DFT results

crystal & symmetry & functional & result \\
\hline
calcium protactinium nitride Ca$_2$PaN$_3$ & #12 & r2SCAN meta-GGA & volume of the unit cell 368.9 Å³; number of atoms in the cell 24 \\
scheelite-type LuVO4 & I41/a & PET-OMat-S (machine-learned potential) & volume of the unit cell 277.6 Å³; number of formula units Z 4 \\
Hf-Nb-Pt compound HfNb$_3$Pt$_8$ & #71 & HSE06 hybrid DFT & volume of the unit cell (24 atoms) 391.6 Å³; volume per atom 16.32 Å³ \\
TaGaB & P21/m & SG4 & volume of the unit cell 74.42 Å³; number of formula units Z 2 \\
Mg3ZnTe4 & Pmm2 & WC & volume of the unit cell 256.5 Å³; number of atoms in the cell 8 \\
V2Pt3 & I4/mmm & MEAM (force field) & volume of the unit cell (10 atoms) 143.2 Å³; volume per atom 14.32 Å³ \\
sodium silver chloride NaAgCl$_2$ & #123 & SevenNet-0 (machine-learned potential) & volume of the unit cell (4 atoms) 89.71 Å³; volume per atom 22.43 Å³ \\
Sc4PTe4 & C2/m & DFT (PBEsol) & volume of the unit cell 444.2 Å³; number of atoms in the cell 18 \\